Simulation summary

Task: estimate the r2SCAN result for Fe1 Mo5 V6 in Immm, No. 71.
Answer: formation energy -0.10 eV/atom